Task: estimate the r²SCAN result for monoclinic Pd1 Rh1 Zn4 [C2/m].
Answer: average Bader charge of Rh -0.67 e, average Bader charge of Pd -0.61 e and average Bader charge of Zn 0.32 e

Q: What does PBEsol+SOC give for tetragonal ordered Hf<sub>0.5</sub>Ti<sub>0.5</sub>N [P4/mmm]?
A: The ρ (I ∥ a) at 300 K is 20 μΩ·cm and the c-axis resistivity at 300 K is 17 μΩ·cm.

Task: estimate the r2SCAN+U result for monoclinic Al1 Ga1 O5 Ti1 [P2/c] (no spin).
Answer: computed minimum direct band gap 3.72 eV

Q: What does r2SCAN+rVV10 with HSE06 band edges give for a Mo<sub>Se</sub> center in tetragonal Cu2 Mo1 Se4 [P-42m]?
A: The acceptor level (0/−) above E<sub>v</sub> is 1.18 eV and the acceptor level (0/−) below E<sub>c</sub> is 0.18 eV.